Computed values

[Boltzmann equation in r2SCAN+rVV10, with Ga's mass set to 7] Hf2GaN (space group P63/mmc), temperature: 300, mass of: Ga, mass: 7.0: mean relative phonon linewidth at 300 K (BTE, r2SCAN, one element's mass changed) = 0.27 %, relative coherence contribution to the lattice thermal conductivity at 300 K (BTE, r2SCAN, one element's mass changed) = 0.05 %, 4-phonon to total scattering rate ratio τ_4ph⁻¹/τ_tot⁻¹ for heat-carrying modes with one element's mass rescaled (phonon BTE, r2SCAN, 300 K) = 14.4 %, phonon MFP at 50% κ_L accumulation at 300 K from the r2SCAN BTE with the atomic mass of one element modified = 148.0 nm
[HSE06 with spin–orbit coupling] 2H-MoTe2, hole transport: Seebeck coefficient at 600 K and a carrier concentration of 1e+18 cm⁻³ = 665 uV/K, Seebeck coefficient at 600 K and a carrier concentration of 1e+19 cm⁻³ = 467 uV/K, Seebeck coefficient at 600 K and a carrier concentration of 1e+20 cm⁻³ = 272 uV/K, Seebeck coefficient at 600 K and a carrier concentration of 1e+21 cm⁻³ = 102 uV/K
[r2SCAN+rVV10] tetragonal Cs2RbSeF (space group P4/mmm): in-plane (ab) hole effective mass = 2.0 m_0, hole effective mass along the c axis = 0.64 m_0
[DFT (r2SCAN)] trigonal Cs2SnAs2O6 (space group P-3m1), temperature: 300 K: frequency below which phonons contribute 50% of κ_L in 100 nm grains = 103 cm⁻¹, frequency below which phonons contribute 90% of κ_L in 100 nm grains = 310 cm⁻¹